## BiIrS2 (space group R-3m)
r2SCAN results
Drude plasma frequency: 4.65 eV
Fermi-surface rms average of vF: 11.1 ×10⁵ m/s
product of electrical resistivity ρ and carrier mean free path λ: 25.7 ×10⁻¹⁶ Ω m²
minimum unscreened plasma frequency: 0.54 eV
ωp,max: 5.68 eV
ρλ product along the best axis: 17.2 ×10⁻¹⁶ Ω m²

## Ca5La intermetallic (space group P-6m2, no. 187)
r2SCAN results
Drude plasma frequency: 1.22 eV
Fermi-surface rms average of vF: 2.43 ×10⁵ m/s
product of electrical resistivity ρ and carrier mean free path λ: 91.9 ×10⁻¹⁶ Ω m²
minimum unscreened plasma frequency: 0.13 eV
ωp,max: 1.49 eV
ρλ product along the best axis: 61.7 ×10⁻¹⁶ Ω m²